Computed values

With HSE06+D3(BJ), we obtain for Au2GaInTe4 (P1, no. 1) (remark: doubtful: it includes the strain energy of another functional's geometry) an enthalpy of mixing ΔH_mix from the P1 end members AuGaTe2 and AuInTe2 of -13.95 meV/atom.